Calculated properties

tetragonal Cu3La2NiSb4 in No. 115
functional: r²SCAN
theoretical band gap: 0.0 eV

I4/mcm TiSb2(101) on P63/mmc Tl(10-11)
functional: r2SCAN+rVV10
work of separation: 1.08 J/m²
shortest distance across: 2.95 Å
contact potential: 0.780 eV